| compound | space group | case | functional | remark | result |
|---|---|---|---|---|---|
| ThSrRb2S4 | #10 | point defect Nb_Th | r2SCAN+rVV10 with HSE06 band edges | further charges may be stable | emission width at 300 K (electron capture at charge +1) 0.40 eV |
| Zr3NiPt2ZnAl2 | Amm2 | - | r2SCAN | - | mean interband ε2 from 800 to 2500 nm 30 |
| TiAl3-type NbGa3(112) on a trigonal CaMg2As2(0001) substrate | - | - | r2SCAN+rVV10 | - | shortest distance across 2.64 Å; interface dipole 1.24 eV |
| Al2GaIn2BAs6 | #1 | ordered P1 structure with 60% unlike-atom pairs | PBEsol | - | energy relative to the Cm order with 30% unlike pairs -0.184 meV/atom |
| TiS3 | #11 | electron carriers | r2SCAN with spin–orbit coupling | The undoped crystal's own electrons and holes change the coefficient by 10 μV/K or more up to 10¹⁹ per cm³ at 600 K and up to 10¹⁹ at 900 K, and the second set's often at heavier doping and lower temperature too. Those values, of which some even have their sign reversed, hang on the gap, and on giving electrons and holes the same relaxation time. r2SCAN usually makes a gap too narrow. HSE06 gives these bands a gap of 1.08 eV | highest power factor over relaxation time (300 K) 6.1 ×10¹⁰ W/(m K² s); highest power factor over relaxation time (600 K) 16 ×10¹⁰ W/(m K² s); highest power factor over relaxation time (900 K) 28 ×10¹⁰ W/(m K² s) |
| hexagonal MoTe2(0001)/trigonal Ge2Sb2Te5(0001) interface | - | - | r2SCAN+rVV10 with HSE06 band edges | - | valence offset (film less substrate) -0.60 eV; conduction offset (film less substrate) 0.27 eV |
| Hf3S4Se2 | #157 | - | rVV10 | - | volume 23.8 Å³ per atom |
| CoCu3 | #47 | - | LDA | - | net moment 0.35 μB per atom |
| BaIrGe2 | Cmcm | - | r2SCAN | - | electrons per atom (filled shells, Ba 5p) 6.0; band centre from the Fermi level (filled shells, Ba 5p) -13.79 eV; electrons per atom (filled shells, Ir 5d) 8.2; band centre from the Fermi level (filled shells, Ir 5d) -2.83 eV; electrons per atom (filled shells, Ge 4s) 1.5; band centre from the Fermi level (filled shells, Ge 4s) -8.55 eV |
| TiZnAs2O6 | #6 | - | r2SCAN | - | electron density of states mass 4.4 m_e; effective density of conduction states at 300 K 2.3e+20 per cm³; distance to the next conduction band 0.33 eV; hole mass 3.4 m_e; hole density of states mass 4.3 m_e; effective density of valence states at 300 K 2.2e+20 per cm³ |
| hexagonal diamond Si | P63/mmc | -1% biaxial strain in the (11-20) plane | PET-OMAD-S (machine-learned potential) | - | lowest optical phonon at the zone centre (negative if imaginary) 79.31 cm⁻¹ |
| Ru5Mg2GeB2 | #127 | - | r2SCAN | - | electrons per atom (filled shells, B 2p) 2.5; band centre from the Fermi level (filled shells, B 2p) -4.19 eV |
| Cu2IrSc3 | #164 | - | r2SCAN | - | computed band gap with spin-orbit coupling 0.00 eV |
| amorphous Hf74Al26 oxynitride with 34% N | - | - | r2SCAN+rVV10 | a learned potential made the glass; this method failed its lab check; its conductivities tend to be low | Allen-Feldman thermal conductivity at 300 K 0.790 W/(m K); thermal diffusivity at 300 K 0.318 mm²/s |
| Ge2Bi2S2Te3 | R3m | +1.6% biaxial strain in the (0001) plane, other dimensions held | rev-vdW-DF2 | doubtful | mean electron mass 0.22 electron masses |
| hexagonal LaGa2(0001) on a hexagonal CdSe(10-10) substrate | - | - | r2SCAN+rVV10 | this method failed a lab check: work of separation | work of separation 1.84 J/m² |